1. PaPt2Al (space group P63/mmc), (10-12) surface: DFT-r2SCAN work function 3.7 eV
2. ErB2C2 (space group P4/mbm), (001) surface, outermost layer Er, subsurface B2C2: DFT-r2SCAN work function 3.8 eV
3. A15 V3Au, (111) surface, outermost layer 3 V, subsurface Au: DFT-r2SCAN work function 3.9 eV
4. Ba19In9N9 (space group C2/m), (001) surface, ending in 2 Ba over BaIn: r2SCAN+rVV10 work function 2.3 eV
5. LuSn2 (space group Cmcm), (010) surface, ending in 2 Sn over Lu: DFT-r2SCAN work function 4.7 eV
6. HfTiBi (space group Pnma), (100) surface, 10.9 Å thick film: DFT-r2SCAN work function 3.1 eV
7. SrPd2Cu3 (space group P6/mmm), (10-10) surface, outermost layer SrCu, subsurface Pd: DFT-r2SCAN work function 2.7 eV
8. Nb3V4Sn2 (space group P-3m1), (11-20) surface, 9.0 Å thick film: SG4 work function 4.2 eV
9. Ba2Ru3O9 (space group I23), (111) surface, outermost layer 3 O, subsurface Ru3O6: DFT-r2SCAN work function 4.8 eV
10. CoAl12 (space group Im-3), (001) surface, 11.1 Å thick film: optPBE-vdW work function 4.2 eV
11. CaIn2Ir4Ge4, (001) thin film, roughly 13 angstroms thick, using the ordered phase's crystallographic axes, outermost germanium atoms replaced by lead: DFT (LDA) work function 4.3 eV
12. Y10RhAl3 (space group P63/mmc), (0001) surface, outermost layer half a plane of Y, subsurface 3 Y: DFT-r2SCAN work function 2.9 eV
13. Ta4Mn3Fe (space group Pmmm), (011) surface, ending in TaMn over TaMn and TaFe: DFT-r2SCAN work function 3.9 eV
14. HoNi2Ge2 (space group I4/mmm), (101) surface, outermost layer Ni, subsurface Ge: DFT-r2SCAN work function 4.8 eV
15. Sc4TaN5 (space group Immm), (105) surface: DFT-r2SCAN work function 2.3 eV
16. Na4AuTl (space group Fmmm), (001) surface, outermost layer half a plane of Na, subsurface Na: DFT-r2SCAN work function 2.6 eV